DFT results

compound, symmetry, case, functional, remark, result
tetragonal LuVO4(100)/tetragonal SnO2(110), -, -, r2SCAN+rVV10, -, work per unit area to separate the interface into two free surfaces 1.60 J/m2; closest atomic contact across the interface 1.79 Å; potential step due to the interface dipole -0.609 eV
Mn2P, I4/mcm, +3.6% shear strain between [001] and [110], DFT-HSE06, -, frequency of the lowest Γ-point optical mode (negative values denote imaginary frequencies) 221.2 cm-1
cubic AlSb, -, Ti at the Al position (Ti(Al)), DFT-HSE06, -, zero-phonon transition energy for hole capture by the q = -1 defect 1.01 eV; Franck-Condon shift dFC for capture of a hole by a center of charge -1 0.09 eV; PL peak position for radiative hole capture by the -1 charge state 0.92 eV; full width at half maximum of the emission band at 300 K for hole capture at charge -1 0.16 eV
tetragonal TaZr2Si2, No. 127, -, AM05, "doubtful: the average over energy may be far from the value at the Fermi level itself, and can even change the other way", mean density of states in a window of roughly ±0.4 eV centred on EF 0.468 states/eV per atom
monoclinic ScBaNaSi2O7, No. 11, -, DFT-r2SCAN, -, elastic modulus c11 148 GPa; elastic modulus c12 65.2 GPa; elastic modulus c13 60.4 GPa; elastic modulus c22 234 GPa; elastic modulus c23 48.6 GPa; elastic modulus c33 154 GPa
Ba2STe, P4/mmm, -, DFT-r2SCAN, -, frequency of the lowest Γ-point optical mode (negative values denote imaginary frequencies) 42.77 cm-1
monoclinic Sn4SI6, No. 12, -, r2SCAN+rVV10, -, elastic modulus c11 27.3 GPa; elastic modulus c12 15.4 GPa; elastic modulus c13 14.3 GPa; elastic modulus c22 38.7 GPa; elastic modulus c23 15.6 GPa; elastic modulus c33 29.4 GPa
Cu2MgSiSe2S2, C2, at 600 K, DFT-r2SCAN, -, phonon frequency below which 50% of the heat is carried 31 cm-1; phonon frequency below which 90% of the heat is carried 63 cm-1